Calculated properties

r2SCAN meta-GGA run on Nb5W5Mo2 (space group C2/m) finished: DOS at EF = 0.49 per eV per atom